Calculated properties

When monoclinic NaSbS2 (C2/c) (temperature: 300, bands: hse06, carriers: holes, doping: 19) is calculated with AMSET (r2SCAN's bands fitted to HSE06's, with spin-orbit coupling), the Seebeck coefficient calculated with AMSET at 300 K and a hole concentration of 10¹⁹ cm⁻³ is 189 μV K⁻¹, the maximum p-type power factor at 300 K from AMSET is 4.8 μW/(cm K²) and the figure of merit zT at 300 K and optimal hole doping, using an assumed value of κl is 0.12. When Ga2Al4O9 (P-3c1, #165) (temperature: 300, carriers: holes, doping: 19) is calculated with AMSET in r2SCAN with spin-orbit coupling, the Seebeck coefficient calculated with AMSET at 300 K and a hole concentration of 10¹⁹ cm⁻³ is 515 μV K⁻¹.